Ta6Mo2Os in C2/m was studied in r²SCAN, where its average atomic basin volume of tantalum from Bader analysis equals 16.0 Å³, its average atomic basin volume of molybdenum from Bader analysis equals 17.2 Å³ and its average atomic basin volume of osmium from Bader analysis equals 21.6 Å³. Within r²SCAN+rVV10, C15H19NO3S in P-1 is found to have an average atomic basin volume of carbon from Bader analysis of 8.7 Å³, an average atomic basin volume of hydrogen from Bader analysis of 6.1 Å³, an average atomic basin volume of oxygen from Bader analysis of 14.9 Å³, an average atomic basin volume of nitrogen from Bader analysis of 12.7 Å³ and an average atomic basin volume of sulfur from Bader analysis of 26.1 Å³.